| Formula | Symmetry | Functional | Result |
|---|---|---|---|
| TeSe | #19 | r²SCAN+rVV10 | unit cell volume 558.1 Å³; number of atoms in the cell 16; volume per atom 34.88 Å³ |
| SrCaCdTeO$_6$ | #8 | HSE06 | unit cell volume (Z = 2) 267.6 Å³; volume per atom 13.38 Å³ |